Within Stillinger-Weber (force field), Zn2SeTe (P2) (remark: doubtful: it relaxed to a cell whose proportions differ from the given one's by over 8%) is found to have a unit cell volume of 291.2 Å³ and a number of formula units Z of 3.

CsRb3(CN2)2 (P-3m1) was studied in r2SCAN meta-GGA, where its unit cell volume equals 238.6 Å³ and its number of formula units Z equals 1.

Within SevenNet-l3i5 (machine-learned potential), BaPbZr2O6 (P4/mmm) is found to have a unit cell volume of 151.8 Å³, a number of formula units Z of 1 and a volume per atom of 15.18 Å³.

Within PET-OMat-S (machine-learned potential), PX-phase PbTiO3 is found to have a unit cell volume (40 atoms) of 614.2 Å³ and a volume per atom of 15.36 Å³.

Within AM05, MgZn2S3 (P31m) is found to have a unit cell volume (12 atoms) of 245.8 Å³.

MgCd2Bi2 (P-3m1) was studied in r2SCAN meta-GGA, where its unit cell volume (Z = 1) equals 143.0 Å³.

Within GGA-PBEsol, Fe7Mn3 (P3m1) is found to have a unit cell volume (Z = 1) of 99.36 Å³.

diamond-cubic Ge was studied in GFN1-xTB (tight binding), where its unit cell volume equals 195.0 Å³ and its number of atoms in the cell equals 8.

Within r2SCAN+rVV10, PbMgGe2O6 (C2/m) is found to have a unit cell volume of 260.4 Å³ and a number of formula units Z of 2.

CaLa2VO6 (R-3) was studied in r2SCAN+U, where its unit cell volume (hexagonal axes) equals 398.7 Å³, its number of formula units Z equals 3 and its volume per atom equals 13.29 Å³.

Within rVV10, AlB2N2P (P3m1) is found to have a unit cell volume (12 atoms) of 128.0 Å³.

Within r2SCAN meta-GGA, ScHf2TiN5 (Cm) is found to have a unit cell volume of 219.6 Å³ and a number of atoms in the cell of 18.